crystal	space group	functional	result
SrPdIn2	Cmcm	r2SCAN	unit cell volume 395.4 Å³; number of formula units Z 4
IrTiSi2	P4/mmm	PBE	unit cell volume 55.51 Å³; number of formula units Z 1
La3BeAlS7	P63	r2SCAN	volume of the unit cell 539.3 Å³; number of atoms in the cell 24; volume per atom 22.47 Å³
NbHfO4	Pc	PBE	unit cell volume 132.4 Å³; number of formula units Z 2; volume per atom 11.04 Å³
PbSnCd2As2Sb2	P1	SG4	cell volume 253.0 Å³; number of atoms in the cell 8
krypton	Fm-3m	vdW-DF3-opt1	unit cell volume (4 atoms) 168.5 Å³; volume per atom 42.12 Å³
Cu2HgTiS4	I-42m	r2SCAN	conventional cell volume 322.7 Å³; number of atoms in the cell 16
Ni2BaP2	I4/mmm	SevenNet-0 (machine-learned potential)	conventional cell volume 184.6 Å³; number of atoms in the cell 10
Ta2NbTi2C5	Imm2	PBE	unit cell volume (20 atoms) 216.8 Å³
WC-type VN	P-6m2	r2SCAN	cell volume 17.05 Å³; number of atoms in the cell 2
HfSnO4	P-4m2	PBE	volume of the unit cell (Z = 1) 70.03 Å³
NiCoVSi3	R3m	r2SCAN+rVV10	cell volume (hexagonal axes) 231.9 Å³; number of formula units Z 3
GaY3La2Se4	Cm	PBEsol	volume of the conventional unit cell 505.6 Å³; number of formula units Z 2; volume per atom 25.28 Å³
In4AuNi2	R-3m	r2SCAN	cell volume V (hexagonal axes, 21 atoms) 413.7 Å³
In8La2Sr3Ba3	I4/mmm	SevenNet-0 (machine-learned potential)	conventional cell volume 1113 Å³; number of atoms in the cell 32; volume per atom 34.79 Å³
In4P3As	Cm	r2SCAN	unit cell volume 422.4 Å³; number of atoms in the cell 16